First-principles data

Crystal & Symmetry & Method & Result & experiment \\
\hline
Ba1 Cu1 Ga4 Pt2 & R-3m, rhombohedral & DFT-r2SCAN & states at Fermi level with spin-orbit coupling 0.40 per eV per atom & - \\
CaPd3Sn2 & Pnma & DFT-r2SCAN & states at Fermi level with spin-orbit coupling 0.41 per eV per atom & - \\
hafnium(III) nitride & P6$_{3}$/mmc, hexagonal & DFT-r2SCAN & states at Fermi level with spin-orbit coupling 0.22 per eV per atom; cohesive energy with spin-orbit coupling 7.27 eV/atom & HfN (NaCl type, Fm-3m): cohesive energy = 8.03 eV per atom \\
Al4 Au3 Zr2 & Cmce, orthorhombic & DFT-r2SCAN & states at Fermi level with spin-orbit coupling 0.29 per eV per atom & - \\